HSE06 predicts that HfTiNbC₃ (I4mm) has a cell volume V of 134.3 Å³ and a number of atoms in the cell of 12. Stillinger-Weber (force field) predicts that CdHg₃STe₃ (Pmm2) has a volume of the unit cell of 250.5 Å³ and a number of atoms in the cell of 8. r2SCAN gives Na₆CdF₈ (Fm3̄m) a conventional cell volume (Z = 4) of 806.4 Å³ and a volume per atom of 13.44 Å³. r2SCAN gives NaLiSrFeN2 (P-4n2) a volume of the unit cell of 201.8 Å³, a number of atoms in the cell of 12 and a volume per atom of 16.82 Å³. PBEsol predicts that LiFe₆Ge₄ (R3̄m) (remark: not the ground state) has a cell volume (hexagonal axes) of 403.3 Å³ and a number of atoms in the cell of 33. HISS predicts that Fe₂Al₃Si (Fd3̄m) has a unit cell volume (96 atoms) of 1183 Å³ and a volume per atom of 12.32 Å³. r2SCAN predicts that Hf₃Pt (Pm3̄n) has a cell volume V (8 atoms) of 154.8 Å³. r2SCAN predicts that Sc₄RhPt₃ (P4/mmm) has a conventional cell volume of 139.5 Å³, a number of atoms in the cell of 8 and a volume per atom of 17.44 Å³.